When Heusler MnNi2Sb is calculated with r2SCAN meta-GGA, the total magnetic moment per atom is 1.08 μB per atom. In experiments on MnNi2Sb (Fm-3m), the saturation moment per atom is 0.88 μB (L21, spontaneous magnetisation at 4.2 or 5 K).
When monoclinic CuO3Si in C2/m, no. 12 is calculated with r²SCAN+U+rVV10, the density ρ is 3.34 g/cm3 and the ΔE vs. competing phases is 73 meV per atom.
We ran r2SCAN meta-GGA on the (001) tetragonal C3Hf2V surface in I4/mmm, no. 139 (film thickness 13.3 Å) and found that its mean distance to the closest neighbouring atom is 2.123 angstrom, its geometric slab thickness excluding atomic radii is 10.96 angstrom and its shortest interatomic distance d_min is 2.069 angstrom.
When monoclinic Fe2Se3 in C2/m, no. 12 is calculated with r2SCAN meta-GGA (remark: may be too low, without LO-TO splitting), the highest phonon frequency ω_max is 235 cm⁻¹.
We ran r2SCAN meta-GGA on tetragonal Ag3CuHf2 in P4mm, no. 99 and found that its worst-axis resistivity scaling figure of merit ρ0 × λ is 32.3 ×10⁻¹⁶ Ω m² and its degree of transport spin polarisation is -4 %.
We ran r2SCAN meta-GGA on tetragonal CuMoTi2 in P4/mmm, no. 123 and found that its bulk modulus B0 is 152 GPa.
We ran r²SCAN+U on monoclinic B5CeO10Zn in P21/c, no. 14 and found that its shortest B–O bond length is 1.34 angstrom, its shortest Zn–O bond length is 2.05 angstrom and its shortest Ce–O bond length is 2.34 angstrom.
We ran HSE06 hybrid DFT on Ti2RhPtGe2 in P-6m2 and found that its lowest Γ-point phonon frequency excluding acoustic modes (imaginary reported as negative) is 70.44 cm⁻¹.